Simulation summary

Cs4RuO4 (C2/m) by DFT-HSE06 => shortest interatomic distance 1.882 Å
Mg$_8$In$_3$ (C2/m) by DFT-r2SCAN => shortest interatomic distance 3.080 Å